Task: estimate the r²SCAN+SOC result for conduction electrons in monoclinic Zn$_3$SeS$_2$ [Cc, #9].
Answer: highest power factor over relaxation time (300 K) 1.7 ×10¹⁰ W/(m K² s), highest power factor over relaxation time (600 K) 4.6 ×10¹⁰ W/(m K² s) and highest power factor over relaxation time (900 K) 8.2 ×10¹⁰ W/(m K² s)

Q: What does HSE06+SOC give for conduction electrons in tetragonal Cs$_2$HgF$_4$ [I4/mmm, #139]?
A: The highest power factor over relaxation time (300 K) is 3.2 ×10¹⁰ W/(m K² s), the highest power factor over relaxation time (600 K) is 8.8 ×10¹⁰ W/(m K² s) and the highest power factor over relaxation time (900 K) is 16 ×10¹⁰ W/(m K² s).

Q: What does r²SCAN+SOC give for conduction electrons in hexagonal SrP [P-62m, #189] (remark: The undoped crystal's own electrons and holes change the coefficient by 10 μV/K or more up to 10¹⁸ per cm³ at 900 K, and the second set's often at heavier doping and lower temperature too. Those values hang on the gap, and on giving electrons and holes the same relaxation time. r2SCAN usually makes a gap too narrow. HSE06 gives these bands a gap of 1.12 eV)?
A: The highest power factor over relaxation time (with a coefficient of at least 100 microvolt per K, 300 K) is 5.3 ×10¹⁰ W/(m K² s) and the highest power factor over relaxation time (with a coefficient of at least 100 microvolt per K, 600 K) is 27 ×10¹⁰ W/(m K² s).

Task: estimate the r²SCAN+SOC result for mobile holes (h⁺) in orthorhombic AgBiSCl$_2$ [Cmcm, #63] (remark: The undoped crystal's own electrons and holes change the coefficient by 10 μV/K or more up to 10¹⁹ per cm³ at 900 K, and the second set's often at heavier doping and lower temperature too. Those values hang on the gap, and on giving electrons and holes the same relaxation time. r2SCAN usually makes a gap too narrow. HSE06 gives these bands a gap of 1.55 eV).
Answer: highest power factor over relaxation time (300 K) 15 ×10¹⁰ W/(m K² s), highest power factor over relaxation time (600 K) 32 ×10¹⁰ W/(m K² s) and highest power factor over relaxation time (900 K) 43 ×10¹⁰ W/(m K² s)

Q: What does HSE06+SOC give for mobile holes (h⁺) in orthorhombic Hg$_2$ZnS$_3$ [Cmc2$_1$, #36]?
A: The highest power factor over relaxation time (with a coefficient of at least 100 microvolt per K, 300 K) is 7.6 ×10¹⁰ W/(m K² s).

Q: What does r²SCAN+SOC give for mobile holes (h⁺) in alpha-beryllium dibromide?
A: The highest power factor over relaxation time (300 K) is 17 ×10¹⁰ W/(m K² s), the highest power factor over relaxation time (600 K) is 25 ×10¹⁰ W/(m K² s) and the highest power factor over relaxation time (900 K) is 26 ×10¹⁰ W/(m K² s).

Task: estimate the HSE06+SOC result for mobile holes (h⁺) in zinc-blende gallium(III) antimonide.
Answer: highest power factor over relaxation time (with a coefficient of at least 100 microvolt per K, 600 K) 12 ×10¹⁰ W/(m K² s) and highest power factor over relaxation time (with a coefficient of at least 100 microvolt per K, 900 K) 29 ×10¹⁰ W/(m K² s)

Task: estimate the r²SCAN+SOC result for conduction electrons in orthorhombic GaGeF$_5$ [Immm, #71].
Answer: highest power factor over relaxation time (300 K) 9.4 ×10¹⁰ W/(m K² s), highest power factor over relaxation time (600 K) 24 ×10¹⁰ W/(m K² s) and highest power factor over relaxation time (900 K) 38 ×10¹⁰ W/(m K² s)

Task: estimate the r²SCAN+SOC result for conduction electrons in L12 TiPt$_3$ (remark: The undoped crystal's own electrons and holes change the coefficient by 10 μV/K or more up to 10²¹ per cm³ at 300 K, up to 10²¹ at 600 K and up to 10²¹ at 900 K, and the second set's often at heavier doping and lower temperature too. Those values hang on the overlap, and on giving electrons and holes the same relaxation time. HSE06 gives these bands no gap).
Answer: highest power factor over relaxation time (300 K) 4.7 ×10¹⁰ W/(m K² s), highest power factor over relaxation time (600 K) 13 ×10¹⁰ W/(m K² s) and highest power factor over relaxation time (900 K) 14 ×10¹⁰ W/(m K² s)

Task: estimate the HSE06+SOC result for mobile holes (h⁺) in monoclinic InB$_3$O$_6$ [C2, #5].
Answer: highest power factor over relaxation time (300 K) 6.7 ×10¹⁰ W/(m K² s), highest power factor over relaxation time (600 K) 13 ×10¹⁰ W/(m K² s) and highest power factor over relaxation time (900 K) 17 ×10¹⁰ W/(m K² s)

Task: estimate the HSE06+SOC result for conduction electrons in orthorhombic Ag$_2$SiTe$_3$ [Cmc2$_1$, #36].
Answer: highest power factor over relaxation time (300 K) 11 ×10¹⁰ W/(m K² s), highest power factor over relaxation time (600 K) 25 ×10¹⁰ W/(m K² s) and highest power factor over relaxation time (900 K) 32 ×10¹⁰ W/(m K² s)

Task: estimate the r²SCAN+SOC result for holes in SrRh2(SeO3)4 [P2/m].
Answer: highest power factor over relaxation time (300 K) 10 ×10¹⁰ W/(m K² s), highest power factor over relaxation time (600 K) 15 ×10¹⁰ W/(m K² s) and highest power factor over relaxation time (900 K) 18 ×10¹⁰ W/(m K² s)

Task: estimate the r²SCAN+SOC result for conduction electrons in orthorhombic PtSiSb [Pbca, #61] (remark: The undoped crystal's own electrons and holes change the coefficient by 10 μV/K or more up to 10¹⁸ per cm³ at 300 K, up to 10²⁰ at 600 K and up to 10²⁰ at 900 K, and the second set's often at heavier doping and lower temperature too. Those values, of which some even have their sign reversed, hang on the gap, and on giving electrons and holes the same relaxation time. HSE06 gives these bands a gap of 0.40 eV).
Answer: highest power factor over relaxation time (with a coefficient of at least 100 microvolt per K, 300 K) 5.5 ×10¹⁰ W/(m K² s) and highest power factor over relaxation time (with a coefficient of at least 100 microvolt per K, 600 K) 23 ×10¹⁰ W/(m K² s)

Q: What does r²SCAN+SOC give for holes in α-TeO2 [P41212]?
A: The highest power factor over relaxation time (300 K) is 24 ×10¹⁰ W/(m K² s), the highest power factor over relaxation time (600 K) is 43 ×10¹⁰ W/(m K² s) and the highest power factor over relaxation time (900 K) is 52 ×10¹⁰ W/(m K² s).

Task: estimate the r²SCAN+SOC result for conduction electrons in CdI2-type hafnium(IV) selenide (remark: The undoped crystal's own electrons and holes change the coefficient by 10 μV/K or more up to 10¹⁸ per cm³ at 600 K and up to 10¹⁹ at 900 K, and the second set's often at heavier doping and lower temperature too. Those values hang on the gap, and on giving electrons and holes the same relaxation time. r2SCAN usually makes a gap too narrow. HSE06 gives these bands a gap of 0.96 eV).
Answer: highest power factor over relaxation time (300 K) 26 ×10¹⁰ W/(m K² s), highest power factor over relaxation time (600 K) 72 ×10¹⁰ W/(m K² s) and highest power factor over relaxation time (900 K) 110 ×10¹⁰ W/(m K² s)

Task: estimate the r²SCAN+SOC result for mobile holes (h⁺) in hexagonal K$_3$Ta$_3$O$_6$(BO$_3$)$_2$ [P-62m, #189] (remark: The holes are so heavy that they may hop rather than move in bands, which the calculation assumes).
Answer: highest power factor over relaxation time (300 K) 15 ×10¹⁰ W/(m K² s), highest power factor over relaxation time (600 K) 23 ×10¹⁰ W/(m K² s) and highest power factor over relaxation time (900 K) 29 ×10¹⁰ W/(m K² s)